Computed values

Calculations on Li2VNbO6 (lithium vanadium niobium oxide) in P4/m (in the Li2TaNbO6 lattice) with GGA-PBEsol (remark: doubtful) yield a directional harmonic mean hole mass ⟨1/mh*⟩⁻¹ of 1.823 mₑ.